DFT results

When Fe2Pd (Fd-3m) is calculated with r²SCAN, the mean atomic volume is 13.1 Å^3/atom.
When Cu4TiSe4 (I-42m) is calculated with r2SCAN+SOC (remark: The undoped crystal's own electrons and holes change the coefficient by 10 μV/K or more up to 10¹⁸ per cm³ at 900 K, and the second set's often at heavier doping and lower temperature too. Those values hang on the gap, and on giving electrons and holes the same relaxation time. r2SCAN usually makes a gap too narrow. HSE06 gives these bands a gap of 2.05 eV), the relaxation-time-normalized electrical conductivity of the undoped crystal parallel to the a axis at 900 K is 0.0032 ×10¹⁸ per Ω m s and the intrinsic c-axis conductivity normalised by the relaxation time τ at 900 K is 0.0033 ×10¹⁸ per Ω m s.
When SrCoRhAs₂ (I4̄m2) is calculated with r²SCAN, the As quadrupolar coupling constant CQ (absolute value) is 20.8 MHz and the highest ν_NQR(As) is 10.4 MHz.
When NaHf₄C₁₈S₈ (P3m1) is calculated with r2SCAN+rVV10, the barrier height for layer gliding is 0.10 meV Å⁻² and the interlayer sliding barrier (at the harder gap if there are two) is 0.10 meV Å⁻².
When CsRh₂P₂ (I4/mmm) is calculated with r²SCAN, the net transport spin polarization along the majority-spin direction is 0.00 %, the smallest principal plasma frequency is 1.12 eV, the maximum plasma frequency over all directions is 4.07 eV, the product of bulk resistivity and electron mean free path is 26.4 10⁻¹⁶ Ω m², the ρλ figure of merit along the optimum axis is 18.3 10⁻¹⁶ Ω m² and the resistivity × electron MFP, worst axis is 242.2 10⁻¹⁶ Ω m².
When Pb vacancy (Vac_Pb) diffusion in lead(II) zirconate (PbZrO₃) (Amm2) (ion charge: 2, path: the easiest that leads in all three directions) is calculated with r2SCAN on a learned potential's paths, the activation energy for migration in all three dimensions is 3.13 eV.
We ran r²SCAN on LaMnSbO (P4/nmm) (T = 600 K) and found that its median group velocity vg of the heat carriers in the most thermally resistive direction is 1.8 km/s and its median lifetime of phonons carrying heat along the worst-conducting direction is 19 ps.
When a P_C center (site 3 of 3) in Hf₄Ti₄C₅ (R3m) (1/10 substitution) is calculated with GGA-PBEsol, the substitution energy E_sub is -0.39 eV.
When a neutral Rh_Al center (site 1 of 2) in RhNiAl₂ (P4/mmm) (24-atom simulation cell) is calculated with vdW-DF3-opt1 (remark: doubtful: the average over energy may be far from the value at the Fermi level itself, and can even change the other way), the density of states within about 0.4 eV of the Fermi energy is 0.508 states/eV per atom.
We ran r²SCAN on the Ni₂CrWO₈(010) surface (P2) (remark: may be polar) and found that its E_surf is 0.61 J/m2.
We ran r²SCAN on Sc₃AuC (Pm3̄m) and found that its Vzz(Sc) is -11.2 ×10²¹ V/m², its asymmetry parameter of the electric field gradient at Sc is 0.00, its Sc quadrupolar coupling constant CQ (absolute value) is 59.6 MHz, its highest ν_NQR(Sc) is 12.8 MHz, its Vzz(Au) is 0.00 ×10²¹ V/m² and its Vzz(C) is 0.00 ×10²¹ V/m².
When CoMoN₃ (R3̄) is calculated with r2SCAN+rVV10, the mass density is 6.79 g/cc, the formation energy ΔEcp relative to the most competing phases is 306 meV atom⁻¹, the crystal binding energy relative to isolated atoms is 5.11 eV/atom and the density of states at the Fermi level is 0.14 per eV per atom.
When Zr2IrAl8 (P4/mmm) is calculated with r²SCAN, the bare Drude plasma energy is 4.94 eV, the minimum unscreened plasma energy over polarizations is 3.57 eV, the energy of the lowest plasmon mode is 16.84 eV, the total solar absorptance of an opaque surface is 42 %, the visible light transmittance of a 10 nm film is 27 % and the spectral width of the indefinite-permittivity range is 0.00 eV.
When NaTl₂InCl₆ (I4/m) is calculated with r2SCAN+rVV10, the valence-band separation Ev1 − Ev2 is 0.00 eV.
When Sn-119 Mossbauer data on MgNiSn₂ (Cmmm) is calculated with r²SCAN, the isomer shift at Sn nuclei (CaSnO₃ or SnO₂ standard) is 1.97 mm/s, the quadrupole splitting ΔEQ of Sn is 1.01 mm/s, the Vzz(Sn) is -12.1 ×10²¹ V/m² and the asymmetry parameter of the electric field gradient at Sn is 0.13.
We ran GGA-PBEsol on Tc₆NiSn (P6̄m2) and found that its net magnetization is 0.00 Bohr magnetons per atom.